First-principles data

r2SCAN predicts that BiCa2NbO6 [Cmc2_1, No. 36] has a distance to the convex hull of 40 meV per atom, an atomization energy per atom of 5.71 eV/atom, a density ρ of 5.15 g cm⁻³ and a formation energy with SOC of -2.670 eV/atom. r2SCAN predicts that AgBa2Ga4Pd3 [P-4m2, No. 115] has a reflectance at 450 nm of 55 %, a reflectance at 550 nm of 72 %, a reflectance at 633 nm of 68 % and a reflectance at 650 nm of 68 %. r²SCAN+rVV10 gives I41/amd WB(001) on R-3m Bi2Te3(0001) a shortest interfacial contact distance of 2.60 Å. r2SCAN gives Nb and Ti on each other's sites in Ti7NbN8 [Fm-3m] (charge: 0) a ΔE for site exchange of a nearby atom pair of -0.06 eV.